Calculated properties

| Formula | Symmetry | Functional | Result |
|---|---|---|---|
| TiFeB$_2$ | Amm2, no. 38 | MS-B86bl | unit-cell volume (8 atoms) 74.42 Å³ |
| Al4Sb3As | R-3m | AM05 | cell volume (hexagonal axes) 520.9 Å³; number of formula units Z 3 |
| MgLa$_4$Ga | P4/mmm, no. 123 | r2SCAN+D4 | cell volume V (Z = 1) 185.9 Å³; volume per atom 30.98 Å³ |
| CaTe2O7 | Imma | r2SCAN | volume of the conventional unit cell 557.6 Å³; number of formula units Z 4 |
| Ni$_3$Cu | I4/mmm, no. 139 | HSE06 | cell volume V (8 atoms) 88.70 Å³ |
| Mg$_3$ZnSe$_4$ | Pm$\bar{3}$m, no. 221 | SevenNet-0 (machine-learned potential) | unit cell volume 165.4 Å³; number of formula units Z 1 |
| AlB2-type HoB$_2$ | - | r2SCAN0 | conventional cell volume (3 atoms) 35.37 Å³ |
| DyWO$_4$Cl | C2/m, no. 12 | r2SCAN+rVV10 | cell volume (Z = 4) 478.0 Å³ |
| Ni$_9$Ag$_2$AuC$_3$ | P$\bar{3}$m1, no. 164 | optPBE-vdW | unit cell volume (15 atoms) 172.1 Å³ |
| AgYSSe | R3m, no. 160 | TPSS | unit cell volume (hexagonal axes, 12 atoms) 271.7 Å³ |
| GeGa$_2$S$_4$ | I$\bar{4}$m2, no. 119 | PBE | unit cell volume (14 atoms) 271.6 Å³ |
| Hf$_2$VTe$_4$ | C2/m, no. 12 | r2SCAN+rVV10 | cell volume (14 atoms) 358.8 Å³; volume per atom 25.63 Å³ |
| Au$_4$In$_4$Sn$_3$Sb | Pm, no. 6 | r2SCAN | cell volume (12 atoms) 296.0 Å³ |
| Ti$_4$O$_5$ | I4/m, no. 87 | r2SCAN+U | unit cell volume (18 atoms) 190.1 Å³ |
| Ba$_2$TcO$_5$ | Pnma, no. 62 | r2SCAN | volume of the conventional unit cell 483.5 Å³; number of atoms in the cell 32 |
| CdHg$_2$Te$_3$ | Cmc2$_1$, no. 36 | LDA | unit cell volume (Z = 4) 819.2 Å³; volume per atom 34.13 Å³ |
| KH$_2$AsO$_4$ | I$\bar{4}$2d, no. 122 | HSE06 | unit cell volume (32 atoms) 422.4 Å³ |
| RhAlCu$_6$ | P4/mmm, no. 123 | r2SCAN | unit cell volume 96.73 Å³; number of atoms in the cell 8; volume per atom 12.09 Å³ |
| Ba3Ca2Nb4O15 | P3m1 | PBEsol | unit cell volume (Z = 1) 326.2 Å³; volume per atom 13.59 Å³ |
| WSTe | P-6m2 | PBE+D3(BJ) | volume of the conventional unit cell (6 atoms) 123.2 Å³; volume per atom 20.53 Å³ |
| Ba$_2$SnPbO$_6$ | P4/mmm, no. 123 | PBEsol | cell volume V 148.8 Å³; number of formula units Z 1 |
| Sc$_3$In$_2$Se$_6$ | C2/m, no. 12 | r2SCAN+rVV10 | conventional cell volume 554.2 Å³; number of atoms in the cell 22; volume per atom 25.19 Å³ |
| SrSb$_2$ | P2$_1$/m, no. 11 | PBEsol | volume of the conventional unit cell (Z = 2) 182.4 Å³ |
| RbCeNiSe$_3$ | Cmcm, no. 63 | r2SCAN+rVV10 | unit cell volume (Z = 4) 663.6 Å³ |